Task: estimate the r²SCAN+rVV10 result for Li2Ba2CeSe5 [C2/m].
Answer: electron density-of-states effective mass 23 m0, N_C (300 K) 2.7e+21 cm⁻³, energy separation between the two lowest conduction bands 0.00 eV, hole mass 1.8 m0, hole density-of-states effective mass 2.6 m0 and effective valence band density of states (300 K) 1e+20 cm⁻³

Q: What does r²SCAN give for Na6GaAs3 [P-1, No. 2]?
A: The electron density-of-states effective mass is 0.18 m0, the N_C (300 K) is 1.9e+18 cm⁻³, the energy separation between the two lowest conduction bands is 0.38 eV, the hole mass is 2.4 m0, the hole density-of-states effective mass is 5.6 m0 and the effective valence band density of states (300 K) is 3.3e+20 cm⁻³.

Q: What does r²SCAN give for Ba3P4O13 [P-1, No. 2]?
A: The electron density-of-states effective mass is 0.51 m0, the N_C (300 K) is 9.3e+18 cm⁻³, the energy separation between the two lowest conduction bands is 0.73 eV, the hole mass is 17 m0, the hole density-of-states effective mass is 13 m0 and the effective valence band density of states (300 K) is 1.2e+21 cm⁻³.

Task: estimate the r²SCAN+U result for BaMoF7 [P21/m, No. 11].
Answer: electron density-of-states effective mass 4.7 m0, N_C (300 K) 2.6e+20 cm⁻³, energy difference from the first conduction band to the next with the same spin 0.00 eV, absolute energy difference between the majority- and minority-spin conduction band edges 0.67 eV, hole mass 38 m0 and hole density-of-states effective mass 12 m0

Task: estimate the r²SCAN result for Na3Pa3UN8 [R-3m, No. 166].
Answer: electron density-of-states effective mass 8.9 m0, N_C (300 K) 6.7e+20 cm⁻³, energy separation between the two lowest conduction bands 0.31 eV, hole mass 1.4 m0, hole density-of-states effective mass 2.8 m0 and effective valence band density of states (300 K) 1.2e+20 cm⁻³

Task: estimate the r²SCAN+U+rVV10 result for K2TlWBr8 [P-1].
Answer: electron density-of-states effective mass 3.3 m0, N_C (300 K) 1.5e+20 cm⁻³, energy difference from the first conduction band to the next with the same spin 0.56 eV, absolute energy difference between the majority- and minority-spin conduction band edges 1.70 eV, hole mass 1.6 m0 and hole density-of-states effective mass 2.3 m0

Task: estimate the r²SCAN+rVV10 result for C7H10CuN2O6 [P-1, No. 2].
Answer: electron density-of-states effective mass 24 m0, N_C (300 K) 2.9e+21 cm⁻³, energy difference from the first conduction band to the next with the same spin 0.00 eV, hole mass 8.7 m0, hole density-of-states effective mass 7.1 m0 and effective valence band density of states (300 K) 4.8e+20 cm⁻³

Q: What does r²SCAN give for Sr2TmNbO6 [Imm2]?
A: The electron density-of-states effective mass is 1.7 m0, the N_C (300 K) is 5.6e+19 cm⁻³, the energy separation between the two lowest conduction bands is 0.01 eV, the hole mass is 1.8 m0, the hole density-of-states effective mass is 3.4 m0 and the effective valence band density of states (300 K) is 1.6e+20 cm⁻³.

Task: estimate the r²SCAN+rVV10 result for C23H14Br2O [P-1, No. 2].
Answer: electron density-of-states effective mass 7.4 m0, N_C (300 K) 5e+20 cm⁻³, energy separation between the two lowest conduction bands 0.01 eV, hole mass 13 m0, hole density-of-states effective mass 7.3 m0 and effective valence band density of states (300 K) 5e+20 cm⁻³

Q: What does r²SCAN give for Ag2CdGeS4 [I-42m]?
A: The electron density-of-states effective mass is 0.17 m0, the N_C (300 K) is 1.7e+18 cm⁻³, the energy separation between the two lowest conduction bands is 2.02 eV, the hole mass is 1.0 m0, the hole density-of-states effective mass is 2.1 m0 and the effective valence band density of states (300 K) is 7.4e+19 cm⁻³.

Q: What does r²SCAN+rVV10 give for Pu2Cl8F [P-1, No. 2]?
A: The electron density-of-states effective mass is 9.3 m0, the N_C (300 K) is 7.1e+20 cm⁻³, the energy difference from the first conduction band to the next with the same spin is 0.10 eV, the hole mass is 9.8 m0, the hole density-of-states effective mass is 11 m0 and the effective valence band density of states (300 K) is 8.8e+20 cm⁻³.

Q: What does r²SCAN+rVV10 give for C5H8O3 [C2/c]?
A: The electron density-of-states effective mass is 3.9 m0, the N_C (300 K) is 1.9e+20 cm⁻³, the energy separation between the two lowest conduction bands is 0.40 eV, the hole mass is 4.0 m0, the hole density-of-states effective mass is 4.7 m0 and the effective valence band density of states (300 K) is 2.6e+20 cm⁻³.

Task: estimate the r²SCAN+rVV10 result for RbMgUTe3 [P21/m, No. 11].
Answer: electron density-of-states effective mass 0.45 m0, N_C (300 K) 7.6e+18 cm⁻³, energy difference from the first conduction band to the next with the same spin 0.35 eV, absolute energy difference between the majority- and minority-spin conduction band edges 0.48 eV, hole mass 1.8 m0 and hole density-of-states effective mass 3.3 m0

Q: What does r²SCAN give for Ag2ZrF6 [P42/mnm, No. 136]?
A: The electron density-of-states effective mass is 0.63 m0, the N_C (300 K) is 1.2e+19 cm⁻³, the energy separation between the two lowest conduction bands is 1.01 eV, the hole mass is 9.8 m0, the hole density-of-states effective mass is 7.8 m0 and the effective valence band density of states (300 K) is 5.5e+20 cm⁻³.

Q: What does r²SCAN give for Ba5Pu2O12 [P-1, No. 2]?
A: The electron density-of-states effective mass is 21 m0, the N_C (300 K) is 2.4e+21 cm⁻³, the energy difference from the first conduction band to the next with the same spin is 0.00 eV, the hole mass is 5.7 m0, the hole density-of-states effective mass is 11 m0 and the effective valence band density of states (300 K) is 9.1e+20 cm⁻³.

Q: What does r²SCAN+U give for LaMgMnSnO6 [Pc, No. 7]?
A: The electron density-of-states effective mass is 2.7 m0, the N_C (300 K) is 1.1e+20 cm⁻³, the energy difference from the first conduction band to the next with the same spin is 1.68 eV, the hole mass is 4.2 m0, the hole density-of-states effective mass is 6.1 m0 and the effective valence band density of states (300 K) is 3.8e+20 cm⁻³.

Q: What does r²SCAN+U+rVV10 give for K2MnInCl6 [P-1]?
A: The electron density-of-states effective mass is 1.1 m0, the N_C (300 K) is 3e+19 cm⁻³, the energy difference from the first conduction band to the next with the same spin is 0.03 eV, the hole mass is 3.8 m0, the hole density-of-states effective mass is 4.1 m0 and the effective valence band density of states (300 K) is 2.1e+20 cm⁻³.

Q: What does r²SCAN give for Y3NS3 [P21/c, No. 14]?
A: The electron density-of-states effective mass is 2.1 m0, the N_C (300 K) is 7.4e+19 cm⁻³, the energy separation between the two lowest conduction bands is 0.08 eV, the hole mass is 1.7 m0, the hole density-of-states effective mass is 3.9 m0 and the effective valence band density of states (300 K) is 2e+20 cm⁻³.

Task: estimate the r²SCAN result for SrRhNpO6 [P-31c, No. 163].
Answer: electron density-of-states effective mass 19 m0, N_C (300 K) 2.1e+21 cm⁻³, energy separation between the two lowest conduction bands 0.00 eV, hole mass 2.8 m0, hole density-of-states effective mass 4.3 m0 and effective valence band density of states (300 K) 2.3e+20 cm⁻³

Task: estimate the r²SCAN result for CsKMgF4 [I4mm, No. 107].
Answer: electron density-of-states effective mass 0.57 m0, N_C (300 K) 1.1e+19 cm⁻³, energy separation between the two lowest conduction bands 1.25 eV, hole mass 2.6 m0, hole density-of-states effective mass 6.7 m0 and effective valence band density of states (300 K) 4.4e+20 cm⁻³

Task: estimate the r²SCAN result for ZnBeSe2 [P3m1, No. 156].
Answer: electron density-of-states effective mass 0.20 m0, N_C (300 K) 2.2e+18 cm⁻³, energy separation between the two lowest conduction bands 0.68 eV, hole mass 0.89 m0, hole density-of-states effective mass 1.5 m0 and effective valence band density of states (300 K) 4.6e+19 cm⁻³

Q: What does r²SCAN give for PdIrVO6 [P-31c, No. 163]?
A: The electron density-of-states effective mass is 2.2 m0, the N_C (300 K) is 7.9e+19 cm⁻³, the energy separation between the two lowest conduction bands is 0.43 eV, the hole mass is 1.9 m0, the hole density-of-states effective mass is 13 m0 and the effective valence band density of states (300 K) is 1.2e+21 cm⁻³.

Task: estimate the r²SCAN result for KInMo2O8 [Pnma, No. 62].
Answer: electron density-of-states effective mass 11 m0, N_C (300 K) 8.6e+20 cm⁻³, energy separation between the two lowest conduction bands 0.00 eV, hole mass 5.6 m0, hole density-of-states effective mass 9.0 m0 and effective valence band density of states (300 K) 6.8e+20 cm⁻³

Q: What does r²SCAN+rVV10 give for Zn3BeTe4 [I-42m, No. 121]?
A: The electron density-of-states effective mass is 0.50 m0, the N_C (300 K) is 9e+18 cm⁻³, the energy separation between the two lowest conduction bands is 0.08 eV, the hole mass is 0.48 m0, the hole density-of-states effective mass is 1.2 m0 and the effective valence band density of states (300 K) is 3.3e+19 cm⁻³.